{"formula": "CaCoF6Ni", "sg": "P42nm", "xc": "r2SCAN+U", "vibrational entropy (50 K) [J/(mol K)]": 18.0, "vibrational entropy (100 K) [J/(mol K)]": 61.2, "vibrational entropy (200 K) [J/(mol K)]": 151.2, "vibrational entropy (298 K) [J/(mol K)]": 222.3, "vibrational entropy (600 K) [J/(mol K)]": 367.2, "vibrational entropy (1000 K) [J/(mol K)]": 478.8}